First-principles data

BaLu$_{2}$F$_{8}$ (C2/m, no. 12) was studied in r²SCAN, where its volume equals 13.5 Å³ per atom.